Task: estimate the r2SCAN+rVV10 result for MgCd2ZnSe4 [No. 82] (300 K).
Answer: cubic force at classical thermal amplitudes (% of harmonic) 23, four-phonon percentage of the total scattering rate of heat-carrying phonons 17 and Wigner coherence term as a percentage of total κ_L 2

Task: estimate the r²SCAN result for Pd2Pt2Cu5 [P-1].
Answer: stiffness matrix element C44 52.2 GPa, stiffness matrix element C55 46.3 GPa, stiffness matrix element C66 61.0 GPa, stiffness matrix element C14 2.0 GPa, stiffness matrix element C15 26.1 GPa and stiffness matrix element C16 -0.5 GPa

Task: estimate the r2SCAN + spin-orbit coupling result for electrons in the conduction band of BaHgS2 [No. 26].
Answer: Seebeck coefficient at 300 K and a carrier concentration of 1e+18 cm⁻³ -381 μV K⁻¹, Seebeck coefficient at 300 K and a carrier concentration of 1e+19 cm⁻³ -192 μV K⁻¹ and Seebeck coefficient at 300 K and a carrier concentration of 1e+20 cm⁻³ -58 μV K⁻¹

Task: estimate the r2SCAN+U+rVV10 result for Cu2GeF8 [No. 12].
Answer: 2p orbital population per F atom (occupied states) 5.6 and VBM-referenced center of mass of the occupied F 2p partial DOS -2.74 eV

Q: What does r2SCAN+rVV10 give for FePd2O6 [P-31m]?
A: The distance to the convex hull is 122 meV per atom, the E_coh per atom is 4.14 eV/atom and the calculated density is 6.07 g cm⁻³.

Task: estimate the r2SCAN+rVV10 with dielectric-dependent hybrid r2SCAN band edges result for an InGaAs2 (112) [zincblende (110)]/silver indium selenide (110) junction, coincidence cell 2 (remark: not checked against measurements).
Answer: valence band offset E_v(InGaAs2) − E_v(AgInSe2) 0.60 eV and conduction band offset E_c(InGaAs2) − E_c(AgInSe2) 0.15 eV

Task: estimate the r²SCAN result for CaYNi2As2 [P-3m1].
Answer: ħω_p (intraband, unscreened) 3.54 eV, minimum unscreened plasma energy over polarizations 0.59 eV, ħω of the lowest plasmon 15.21 eV, solar absorptance α_s (opaque) 51 %, T_lum (film thickness 10 nm) 39 % and hyperbolic spectral bandwidth Δ(ħω) 0.15 eV

Q: What does r²SCAN give for NdAu3Al7 [R-3c]?
A: The electronic density of states at the Fermi level N(E_F) is 0.18 per eV per atom.

Task: estimate the r2SCAN+rVV10 with HSE06 band edges result for a substitutional Se impurity at the Te site in Cs2Te2 [No. 55].
Answer: no-phonon line energy for hole trapping by the defect in charge state -1 1.54 eV and classical energy barrier for hole capture by multiphonon emission at charge -1 0.05 eV

Task: estimate the r2SCAN + spin-orbit coupling result for electrons in the conduction band of MgBeS2 [No. 8].
Answer: (S²σ/τ)_max at T = 300 K 9.4 ×10¹⁰ W/(m K² s), (S²σ/τ)_max at T = 600 K 25 ×10¹⁰ W/(m K² s) and (S²σ/τ)_max at T = 900 K 42 ×10¹⁰ W/(m K² s)

Q: What does r2SCAN+rVV10 give for tetragonal CoSe?
A: The 3d orbital population per Co atom (occupied states) is 7.7, the mean energy of the filled cobalt 3d states measured from the Fermi level is -2.55 eV, the 4p orbital population per Se atom (occupied states) is 4.5 and the mean energy of the filled selenium 4p states measured from the Fermi level is -4.27 eV.

Q: What does r²SCAN give for Sr3Ca12Mg [No. 123] (remark: metallic, and in good metals electrons carry most of the heat)?
A: The Pugh ratio (K/G) is 2.22, the longitudinal sound velocity v_L is 3.84 km/s, the transverse sound velocity is 2.04 km/s, the mean sound speed is 2.28 km/s, the θ_D is 192 K and the lower limit of lattice thermal conductivity is 0.35 W/m-K.

Task: estimate the r²SCAN result for Tc3P [No. 121].
Answer: lowest optical phonon frequency at Γ 31 1/cm and highest zone-centre vibrational wavenumber excluding the longitudinal-optical (LO) shift 450 1/cm

Q: What does r2SCAN+rVV10 give for Ba5Se4S [Immm] (at 300 K)?
A: The lattice thermal conductivity (κ_l) along [100] is 6.2 W/m-K, the κ_L along b is 6.0 W/m-K and the phonon thermal conductivity parallel to c is 4.7 W/m-K.

Task: estimate the WC result for Cu8Ga [No. 139] (uniaxial [001] strain of +2%, laterally clamped).
Answer: computed energy gap 0.00 eV

Q: What does r²SCAN give for Cs2ReClF5 [No. 107]?
A: The Néel transition temperature is 2.4 K, the magnetic ordering temperature in the mean-field approximation is 3.2 K, the Curie–Weiss temperature is -3.4 K, the energy span of the magnon dispersion is 0.55 meV, the maximum magnon velocity is 0.36 km/s and the lowest spin-wave speed c_min is 0.29 km/s.

Q: What does r²SCAN give for Si21Zr79 glass (remark: a learned potential made the glass)?
A: The constant-volume specific heat (harmonic approximation, 100 K) is 0.203 kJ/(kg K), the constant-volume specific heat (harmonic approximation, 150 K) is 0.254 kJ/(kg K), the constant-volume specific heat (harmonic approximation, 200 K) is 0.278 kJ/(kg K), the constant-volume specific heat (harmonic approximation, 250 K) is 0.292 kJ/(kg K), the constant-volume specific heat (harmonic approximation, 300 K) is 0.300 kJ/(kg K) and the constant-volume specific heat (harmonic approximation, 400 K) is 0.308 kJ/(kg K).

Q: What does r2SCAN + spin-orbit coupling give for hole carriers in La5YN6 [No. 12] (remark: The undoped crystal's own electrons and holes change the coefficient by 10 μV/K or more up to 10¹⁸ per cm³ at 300 K, up to 10²⁰ at 600 K and up to 10²⁰ at 900 K, and the second set's often at heavier doping and lower temperature too. Those values, of which some even have their sign reversed, hang on the gap, and on giving electrons and holes the same relaxation time. r2SCAN usually makes a gap too narrow. HSE06 gives these bands a gap of 0.74 eV)?
A: The (S²σ/τ)_max at T = 300 K is 23 ×10¹⁰ W/(m K² s), the (S²σ/τ)_max at T = 600 K is 57 ×10¹⁰ W/(m K² s) and the (S²σ/τ)_max at T = 900 K is 76 ×10¹⁰ W/(m K² s).

Q: What does r2SCAN+U give for Ac2NiSnO6 [No. 14]?
A: The 3d orbital population per Ni atom (occupied states) is 8.2, the VBM-referenced center of mass of the occupied Ni 3d partial DOS is -2.66 eV, the 6d orbital population per Ac atom (occupied states) is 1.1, the VBM-referenced center of mass of the occupied Ac 6d partial DOS is -2.84 eV, the 5f orbital population per Ac atom (occupied states) is 0.4 and the VBM-referenced center of mass of the occupied Ac 5f partial DOS is -2.55 eV.

Task: estimate the r²SCAN result for Ta2Ni [No. 69].
Answer: ħω_p (intraband, unscreened) 5.79 eV, minimum unscreened plasma energy over polarizations 4.91 eV, ħω of the lowest plasmon 21.09 eV, −ε′/ε″ (633 nm) 0.39, solar absorptance α_s (opaque) 35 % and T_lum (film thickness 10 nm) 22 %

Q: What does r2SCAN+U give for Fe2O3 [Pna21]?
A: The stiffness matrix element C44 is 67.2 GPa, the stiffness matrix element C55 is 50.6 GPa and the stiffness matrix element C66 is 81.4 GPa.

Task: estimate the r2SCAN + spin-orbit coupling result for HgIn4As4Se [R3m] (remark: The undoped crystal's own electrons and holes change the coefficient by 10 μV/K or more up to 10¹⁹ per cm³ at 300 K, up to 10¹⁹ at 600 K and up to 10²⁰ at 900 K, and the second set's often at heavier doping and lower temperature too. Those values, of which some even have their sign reversed, hang on the gap, and on giving electrons and holes the same relaxation time. r2SCAN can close a real gap).
Answer: intrinsic S_aa(600 K) -67 μV K⁻¹, intrinsic S_aa(900 K) -64 μV K⁻¹, intrinsic c-axis thermopower at 300 K -108 μV K⁻¹, intrinsic c-axis thermopower at 600 K -110 μV K⁻¹ and intrinsic c-axis thermopower at 900 K -106 μV K⁻¹

Q: What does MACE-MPA-0+D3(BJ) (machine-learned potential) give for LaPtI [P-3m1] (+1.5% biaxial strain in the (0001) plane)?
A: The lowest optical phonon frequency at Γ (imaginary shown as negative) is 35.55 1/cm.

Task: estimate the r2SCAN+rVV10 result for La3MgO [No. 65].
Answer: ħω_p (intraband, unscreened) 2.96 eV, minimum unscreened plasma energy over polarizations 2.65 eV, ħω of the lowest plasmon 7.97 eV, −ε′/ε″ (633 nm) 0.58, solar absorptance α_s (opaque) 36 % and T_lum (film thickness 10 nm) 31 %

Q: What does r²SCAN give for BaMg3Ag [No. 194]?
A: The 5p orbital population per Ba atom (occupied states) is 6.0, the mean energy of the filled barium 5p states measured from the Fermi level is -13.87 eV, the 4d orbital population per Ag atom (occupied states) is 9.9 and the mean energy of the filled silver 4d states measured from the Fermi level is -5.29 eV.

Task: estimate the r²SCAN result for Na3AgGaVO4 [No. 160] (wavelength: 633, thickness: 10).
Answer: lowest of the three principal plasma energies 0.00 eV, second-largest principal plasma energy ħω_p as a fraction of the largest 0.93, photon-energy span of the optically clear window above the lowest-lying plasmon mode 0.68 eV, reflectance R at λ = 633 nm 56 %, −ε′/ε″ (633 nm) 0.00 and color coordinate L* 70

Task: estimate the r²SCAN result for BaSrGa4O8 [Imm2].
Answer: Fröhlich coupling constant α for electrons 2.45, polaronic binding energy of a conduction electron 115 meV, effective mass of the electron polaron 0.60 m_0 and effective LO phonon energy ħω_LO 45 meV

Task: estimate the r2SCAN+rVV10 result for C22H10F6 [No. 14].
Answer: valence-band separation E_v1 − E_v2 0.09 eV

Q: What does r2SCAN with HSE06 band edges give for a vacancy on the F sublattice in LiAuF4 [No. 15] (Wyckoff site 8f, x = 0.13, y = 0.34, z = 0.18)?
A: The number of unpaired electrons per defect of charge +1 is 0.00, the number of unpaired electrons per defect of charge 0 is 1 and the number of unpaired electrons per defect of charge -1 is 0.00.

Q: What does r²SCAN give for LaMg3Rh [No. 11]?
A: The ρ × λ (worst axis) is 31.4 ×10⁻¹⁶ Ω m².

Task: estimate the r²SCAN result for a random mixed crystal of PdTe0.5Sb0.5 [No. 194].
Answer: average Pd–Te nearest-neighbor distance 2.81 Å and average Pd–Sb nearest-neighbor distance 2.77 Å

Q: What does r²SCAN give for half-Heusler ZrRuTe?
A: The distance to the convex hull is 0.0 meV per atom, the E_coh per atom is 5.58 eV/atom, the calculated density is 8.53 g cm⁻³ and the DFT+SOC formation energy is -0.816 eV/atom.